When LaAu7Zn5 (Imm2, orthorhombic) is calculated with r²SCAN (remark: elastically unstable), the elastic stiffness C11 is 153 GPa, the elastic stiffness C12 is 81.7 GPa, the elastic stiffness C13 is 86.0 GPa, the elastic stiffness C22 is 147 GPa, the elastic stiffness C23 is 101 GPa and the elastic stiffness C33 is 187 GPa.

We ran r²SCAN on Zr6O11 (Pmm2, orthorhombic) and found that its elastic stiffness C44 is 11.2 GPa, its elastic stiffness C55 is 27.2 GPa and its elastic stiffness C66 is 153 GPa.